Simulation summary

Crystal  Space group  Method  Result
Cl4CrLi  Imma, no. 74  r²SCAN+U  rms displacement along one axis at 298 K (Li) 0.165 Å; rms displacement along one axis at 298 K (Cr) 0.109 Å; rms displacement along one axis at 298 K (Cl) 0.125 Å
Na3ScSe6Y2  C2/m, no. 12  r²SCAN+rVV10  rms displacement along one axis at 298 K (Na) 0.134 Å; rms displacement along one axis at 298 K (Y) 0.092 Å; rms displacement along one axis at 298 K (Sc) 0.095 Å; rms displacement along one axis at 298 K (Se) 0.093 Å
rock-salt BaSe  Fm-3m  r²SCAN+rVV10  rms displacement along one axis at 298 K (Ba) 0.104 Å; rms displacement along one axis at 298 K (Se) 0.108 Å
NaS4SiY  P21, no. 4  r2SCAN meta-GGA  rms displacement along one axis at 298 K (Na) 0.208 Å; rms displacement along one axis at 298 K (Y) 0.106 Å; rms displacement along one axis at 298 K (Si) 0.103 Å; rms displacement along one axis at 298 K (S) 0.117 Å
FO3PRb2  Pnma, no. 62  r2SCAN meta-GGA  rms displacement along one axis at 298 K (Rb) 0.146 Å; rms displacement along one axis at 298 K (P) 0.116 Å; rms displacement along one axis at 298 K (O) 0.175 Å; rms displacement along one axis at 298 K (F) 0.207 Å
BaSiS3  C2/c  r²SCAN+rVV10  rms displacement along one axis at 298 K (Ba) 0.122 Å; rms displacement along one axis at 298 K (Si) 0.107 Å; rms displacement along one axis at 298 K (S) 0.128 Å
Cl2O2U  Pnma, no. 62  r2SCAN meta-GGA  rms displacement along one axis at 298 K (U) 0.098 Å; rms displacement along one axis at 298 K (O) 0.138 Å; rms displacement along one axis at 298 K (Cl) 0.143 Å
FeH2KO6P2  P63mc, no. 186  r²SCAN+U  rms displacement along one axis at 298 K (K) 0.139 Å; rms displacement along one axis at 298 K (Fe) 0.087 Å; rms displacement along one axis at 298 K (H) 0.162 Å; rms displacement along one axis at 298 K (P) 0.083 Å; rms displacement along one axis at 298 K (O) 0.131 Å
BaTe2  I4/mcm, no. 140  r²SCAN+rVV10  rms displacement along one axis at 298 K (Ba) 0.120 Å; rms displacement along one axis at 298 K (Te) 0.129 Å
pseudowollastonite-type GeO3Sr  -  r2SCAN meta-GGA  rms displacement along one axis at 298 K (Sr) 0.088 Å; rms displacement along one axis at 298 K (Ge) 0.077 Å; rms displacement along one axis at 298 K (O) 0.104 Å
Ag3Mn3S8Ti  R-3m, no. 166  r2SCAN meta-GGA  rms displacement along one axis at 298 K (Ag) 0.151 Å; rms displacement along one axis at 298 K (Mn) 0.106 Å; rms displacement along one axis at 298 K (Ti) 0.175 Å; rms displacement along one axis at 298 K (S) 0.121 Å
CoCrMnO4  P4122, no. 91  r²SCAN+U  rms displacement along one axis at 298 K (Co) 0.055 Å; rms displacement along one axis at 298 K (Mn) 0.071 Å; rms displacement along one axis at 298 K (Cr) 0.059 Å; rms displacement along one axis at 298 K (O) 0.069 Å
K2BeO2  P21/c  r2SCAN meta-GGA  rms displacement along one axis at 298 K (K) 0.141 Å; rms displacement along one axis at 298 K (Be) 0.117 Å; rms displacement along one axis at 298 K (O) 0.143 Å
CsO6PuTe  Imma, no. 74  r2SCAN meta-GGA  rms displacement along one axis at 298 K (Cs) 0.185 Å; rms displacement along one axis at 298 K (Pu) 0.063 Å; rms displacement along one axis at 298 K (Te) 0.064 Å; rms displacement along one axis at 298 K (O) 0.105 Å
IrO12Sc6  R-3, no. 148  r2SCAN meta-GGA  rms displacement along one axis at 298 K (Sc) 0.070 Å; rms displacement along one axis at 298 K (Ir) 0.052 Å; rms displacement along one axis at 298 K (O) 0.080 Å
CrCu3Se4  P-43m, no. 215  r2SCAN meta-GGA  rms displacement along one axis at 298 K (Cu) 0.126 Å; rms displacement along one axis at 298 K (Cr) 0.095 Å; rms displacement along one axis at 298 K (Se) 0.109 Å
CaGe(PO4)2  C2/c  r2SCAN meta-GGA  rms displacement along one axis at 298 K (Ca) 0.091 Å; rms displacement along one axis at 298 K (Ge) 0.061 Å; rms displacement along one axis at 298 K (P) 0.062 Å; rms displacement along one axis at 298 K (O) 0.083 Å
BaSrCu2O4  Amm2  r2SCAN meta-GGA  rms displacement along one axis at 298 K (Ba) 0.081 Å; rms displacement along one axis at 298 K (Sr) 0.091 Å; rms displacement along one axis at 298 K (Cu) 0.082 Å; rms displacement along one axis at 298 K (O) 0.100 Å
Li2O4Rb2Si  P-1, no. 2  r2SCAN meta-GGA  rms displacement along one axis at 298 K (Rb) 0.134 Å; rms displacement along one axis at 298 K (Li) 0.110 Å; rms displacement along one axis at 298 K (Si) 0.085 Å; rms displacement along one axis at 298 K (O) 0.109 Å
Ba2Cu2AlF12  P-1  r2SCAN meta-GGA  rms displacement along one axis at 298 K (Ba) 0.101 Å; rms displacement along one axis at 298 K (Cu) 0.083 Å; rms displacement along one axis at 298 K (Al) 0.082 Å; rms displacement along one axis at 298 K (F) 0.110 Å
CoAl4B2O10  P21/c  r²SCAN+U  rms displacement along one axis at 298 K (Co) 0.061 Å; rms displacement along one axis at 298 K (Al) 0.055 Å; rms displacement along one axis at 298 K (B) 0.057 Å; rms displacement along one axis at 298 K (O) 0.059 Å
BeLa3S7Sc  P63, no. 173  r2SCAN meta-GGA  rms displacement along one axis at 298 K (La) 0.096 Å; rms displacement along one axis at 298 K (Be) 0.103 Å; rms displacement along one axis at 298 K (Sc) 0.086 Å; rms displacement along one axis at 298 K (S) 0.094 Å
BaLa2MnSe5  I4/mcm, no. 140  r²SCAN+rVV10  rms displacement along one axis at 298 K (Ba) 0.122 Å; rms displacement along one axis at 298 K (La) 0.096 Å; rms displacement along one axis at 298 K (Mn) 0.104 Å; rms displacement along one axis at 298 K (Se) 0.112 Å
Ga2TeSe2  Cc  r²SCAN+rVV10  rms displacement along one axis at 298 K (Ga) 0.113 Å; rms displacement along one axis at 298 K (Te) 0.108 Å; rms displacement along one axis at 298 K (Se) 0.123 Å
SrGeN2  C2/c  r2SCAN meta-GGA  rms displacement along one axis at 298 K (Sr) 0.091 Å; rms displacement along one axis at 298 K (Ge) 0.059 Å; rms displacement along one axis at 298 K (N) 0.078 Å
orthorhombic BCr  -  r2SCAN meta-GGA  rms displacement along one axis at 298 K (Cr) 0.048 Å; rms displacement along one axis at 298 K (B) 0.059 Å
monoclinic O4WZn  -  r2SCAN meta-GGA  rms displacement along one axis at 298 K (Zn) 0.087 Å; rms displacement along one axis at 298 K (O) 0.084 Å